First-principles data

| Compound | Symmetry | System | Theory | Remark | Result | experiment |
|---|---|---|---|---|---|---|
| cubic MoZn12(110) slab | Im-3, No. 204 | - | r2SCAN | - | surface energy σ 0.81 J/m^2 | - |
| tetragonal Ba2MoO8W | I-4, No. 82 | at 300 K | r2SCAN | - | cubic-to-harmonic force ratio in percent at classical thermal displacements 14; four-phonon scattering as a percentage of all scattering of heat-carrying phonons 10; percentage of lattice thermal conductivity from wave-like tunnelling 10 | - |
| Lu5In5Te8Se2 | R-3m | (0001) surface | r2SCAN | - | surface energy σ 0.11 J/m^2 | - |
| tetragonal CaSr2Zn | P4/mmm, No. 123 | - | r2SCAN | metallic, and in good metals electrons carry most of the heat | B/G 1.50; speed of longitudinal sound waves 3.46 km s⁻¹; transverse sound velocity 2.05 km s⁻¹; Debye velocity 2.27 km s⁻¹; Debye temp. 200 K; minimum lattice thermal conductivity κ_min 0.37 W/m-K | - |
| tetragonal Cu2MgSiTe4 | I-42m, No. 121 | free holes | HSE06 + SOC | - | S (600 K, doping 1e+18 cm⁻³) 549 uV/K; S (600 K, doping 1e+19 cm⁻³) 352 uV/K; S (600 K, doping 1e+20 cm⁻³) 173 uV/K; S (600 K, doping 1e+21 cm⁻³) 66 uV/K | - |
| orthorhombic Hf3Ni | Cmcm, No. 63 | - | r2SCAN | - | density of states at the Fermi level with spin-orbit coupling 1.11 per eV per atom; E_coh with spin-orbit coupling 5.90 eV per atom | - |
| monoclinic Al2Cu3GaSe6 | C2, No. 5 | - | r2SCAN | - | stiffness matrix element C44 43.5 GPa; stiffness matrix element C55 20.3 GPa; stiffness matrix element C66 43.5 GPa; stiffness matrix element C15 -0.1 GPa; stiffness matrix element C25 0.0 GPa; stiffness matrix element C35 0.1 GPa | - |
| C14H4S12 | P-1 | - | optB88-vdW | - | computed minimum vertical band gap 1.216 eV | - |
| trigonal Be2C2Zr | P-3m1, No. 164 | - | r2SCAN | - | volume 9.4 A^3/atom | - |
| tetragonal CdCuPt2 | P4mm, No. 99 | - | PBEsol | doubtful | phonon-limited in-plane resistivity ρ_ab at 300 K 5.564 μΩ·cm; phonon contribution to the c-axis resistivity at 300 K 8.220 μΩ·cm; conduction-electron mean free path at 300 K 14.50 nm | - |
| FeNi3 | I4/mmm | on the lattice of FePd3 | r2SCAN | - | magnetization M 1.41 μB per atom | unstrained FeNi3 (Cu3Au type, Pm-3m): saturation moment per atom = 1.2 μB (ordered, approximate) |
| C16H15NO2 | P-1 | - | r2SCAN+rVV10 | - | valence-band separation E_v1 − E_v2 0.07 eV | - |
| tetragonal Bi2DyIO4 | P4/mmm, No. 123 | vacancy on the Bi sublattice | r2SCAN with HSE06 band edges | further charges may be stable | ZPL energy for electron capture by the -2 charge state 1.65 eV; structural relaxation energy after a defect of charge -2 captures an electron 0.93 eV; average phonon energy ⟨ħω⟩ for electron trapping at a defect of charge -2 43 meV; Huang–Rhys factor (lower bound) for electron capture in the -2 charge state 21.7; classical electron capture barrier for charge state -2 0.14 eV; PL peak position for radiative electron capture by the -2 charge state 0.71 eV | - |
| Sr2Ag3Al | Cm | - | r2SCAN | - | stiffness matrix element C46 6.6 GPa | - |
| rhombohedral Al2B2BaO7 | R32, No. 155 | F at the O position, site 3b at 0 0 0.5 | r2SCAN with HSE06 band edges | - | emission linewidth at 300 K for hole capture by the -1 charge state 0.89 eV | - |
| half-Heusler CuMgSb | - | - | r2SCAN | - | magnetization M 0.00 μB per atom | - |
| orthorhombic AuMgSr | Pnma, No. 62 | - | r2SCAN | - | ρλ figure of merit along the worst transport axis 26.3 ×10⁻¹⁶ Ω m² | - |
| TiPt3/gallium nitride (10-10) metal-semiconductor junction | - | - | r2SCAN with HSE06 band edges | this method failed its lab check | electron Schottky barrier 1.12 eV; hole Schottky barrier 2.03 eV | - |
| triclinic CaNa2S3 | P-1, No. 2 | - | r2SCAN | - | volume 23.7 A^3/atom | - |
| monoclinic F8O2SbTc | P21/c, No. 14 | - | r2SCAN+rVV10 | - | shortest Tc–O bond length 1.64 Å; shortest Tc–F bond length 1.81 Å; shortest Sb–F bond length 1.87 Å | - |
| ZnCrTeO6 | P-31c | - | r2SCAN | - | averaged Zn self-IFC 83 N/m; averaged Cr self-IFC 445 N/m; averaged Te self-IFC 690 N/m; averaged O self-IFC 240 N/m | - |
| tetragonal Gd2Hf2O5S2 | I4/mmm, No. 139 | at 300 K | r2SCAN | - | κ_L along a 8.4 W/m-K; lattice thermal conductivity κ_l in the b direction 8.4 W/m-K; lattice thermal conductivity along [001] 4.1 W/m-K | - |
| monoclinic CaPZn | C2/m, No. 12 | - | HSE06 | - | d_min(Ca–first shell) 2.871 Å; longest Ca bond length in the first coordination shell 3.248 Å | - |
| orthorhombic Ga4In9Mg11 | Cmmm, No. 65 | - | r2SCAN | - | In 5s partial density of states at the Fermi level per eV per In atom 0.11; In 5p partial density of states at the Fermi level per eV per In atom 0.38; Ga 4s partial density of states at the Fermi level per eV per Ga atom 0.10; Ga 4p partial density of states at the Fermi level per eV per Ga atom 0.41 | - |
| tetragonal AsCuGa2S2 | I-4m2, No. 119 | -2% uniaxial strain along [100] | PBEsol | - | volume 19.5 A^3/atom | - |
| cubic Ni2PdTe4 | Fd-3m, No. 227 | - | r2SCAN | - | electric field gradient asymmetry η at the tellurium nucleus 0.00 | - |
| Ge3Bi2Se3Te3 | R3m | - | LDA | doubtful: it includes the strain energy of another functional's geometry | E_f -0.21 eV per atom | - |
| hexagonal IrSb2Zr6 | P-62m, No. 189 | - | PET-OMat-S (machine-learned potential) | - | E_f -0.68 eV per atom | - |
| monoclinic Nb2O3 | C2/c, No. 15 | - | HSE06 + SOC | - | Seebeck coefficient S (undoped, DOS scattering, 300 K) -9 uV/K; Seebeck coefficient S (undoped, DOS scattering, 600 K) -34 uV/K; Seebeck coefficient S (undoped, DOS scattering, 900 K) -47 uV/K | - |
| SrCu2AlSi | Imm2 | - | r2SCAN | - | average Bader charge of Sr 1.34 e; average Bader charge of Cu -0.65 e; average Bader charge of Al 1.33 e; average Bader charge of Si -1.39 e | - |
| monoclinic Ga2O3 | - | complex formed by Be at the Ga position and a vacancy on the Ga sublattice | PBE0 | Be_Ga–v_Ga(-4) may not be converged; Be_Ga–v_Ga can rearrange into a lower defect; v_Ga can rearrange into a lower defect | complex binding energy (Be_Ga′ + V_Ga′′′ ⇌ (Be_Ga-V_Ga)′′′′, positive = bound) -0.86 eV | - |
| triclinic C13H19NO3 | P-1, No. 2 | - | r2SCAN+rVV10 | - | hole effective mass m_h* at 10° from the b* axis 4.0 m_e; effective mass of holes at 7° to the a-axis 22 m_e | - |